Computed values

According to DFT (r2SCAN), GdNpRu2 (P4/mmm) has an enthalpy of formation of -0.31 eV atom⁻¹. According to DFT (r2SCAN), Ca₂PdSi (Amm2) has an enthalpy of formation of -0.66 eV atom⁻¹. At the r2SCAN+U level, FeO₆PuRa₂ (Fm3̄m) shows an enthalpy of formation of -2.77 eV atom⁻¹. According to DFT (r2SCAN), F₈LiRb₃Zn₂ (P3̄m1) has an enthalpy of formation of -2.80 eV atom⁻¹. According to DFT (r2SCAN), Cu₂Ni₂Ru (Imm2) has an enthalpy of formation of 0.16 eV atom⁻¹. According to DFT (r2SCAN), GaSr₂Zn (Fm3̄m) has an enthalpy of formation of -0.29 eV atom⁻¹. At the r2SCAN+rVV10 level, BaSr3Ti4O12 (P4/mmm) shows an enthalpy of formation of -3.53 eV atom⁻¹. At the DFT (r2SCAN) level, IrNi₅Rh₆ (Cmmm) shows an enthalpy of formation of 0.04 eV atom⁻¹.